Simulation summary

Crystal, Space group, Method, Remark, Highest zone-center phonon [cm⁻¹]
monoclinic Ni7Ga3, "C2/m, #12", PBEsol, without LO-TO splitting, 290
trigonal CsCdTlCl6, "P312, #149", LDA, without LO-TO splitting, 252